[PBEsol] AlGa2As3 (Cm): compression modulus = 70 GPa
[PBEsol] FrLuO2 (P63/mmc): compression modulus = 92 GPa
[r2SCAN] BaLuB2O6 (R-3): compression modulus = 79 GPa
[r2SCAN] SrCu4Ga2 (I4/mcm): compression modulus = 93 GPa
[PBEsol] Mg3Hg3Se5Te (P3m1): compression modulus = 47 GPa
[r2SCAN] Ca2Pt6SiB (R-3m): compression modulus = 160 GPa
[r2SCAN+U] Ti2HfFeCu3LaO12 (P-1): compression modulus = 215 GPa
[r2SCAN+U] CrSrNaF6 (P2_1/c): compression modulus = 53 GPa
[PBEsol] potassium aurate(III) (C2/m): compression modulus = 52 GPa
[r2SCAN] In3Ag2Sr2 (C2/m): compression modulus = 44 GPa
[r2SCAN] LiBaN (P42/mmc): compression modulus = 48 GPa
[PET-OMat-S (machine-learned potential)] NiPt2W (Pmmm): compression modulus = 250 GPa